Calculated properties

Compound; Space group; Case; Method; Remark; Average electron effective mass [m_0]
C4H6CuN8; P21/c; -; r²SCAN+rVV10; -; 22.00
PbO; Imm2, no. 44; -; r²SCAN+rVV10; -; 0.34
AlB₃N₄; Cm, no. 8; -; rev-vdW-DF2; -; 0.70
In2AlGaTe6; P1; -; hybrid DFT (HSE06); -; 0.33
C7H7NO3Se; P-1; -; r²SCAN+D3(BJ); doubtful; 2.90
DyNbO4; C2/c; -; DFT (r2SCAN); -; 1.90
BaAu₂As₄; Fddd, no. 70; -; r²SCAN+rVV10; -; 0.21
SrMg₃SiN₄; I4₁/a, no. 88; -; DFT (r2SCAN); -; 0.35
CaYAgTe₃; Cmcm, no. 63; -; DFT (r2SCAN); -; 0.72
MgZnSi2SbP3; P1; -; DFT (PBEsol); -; 0.28
C₁₁H₇N; P2₁, no. 4; biaxially strained by +2.25% in the (001) plane; rVV10; -; 3.22
Ga₂BP₃; I4̄m2, no. 119; -; DFT (r2SCAN); -; 0.34
CaCu2O3; Pmmn; -; DFT (r2SCAN); -; 3.10
K₃Na₂SnBi₃; Ibca, no. 73; -; r²SCAN+rVV10; -; 0.10
NaSnClF₂; P2₁/m, no. 11; -; DFT (r2SCAN); -; 0.86
NH₄Fe(SO₄)₂; R3, no. 146; -; r²SCAN+U+rVV10; -; 22.00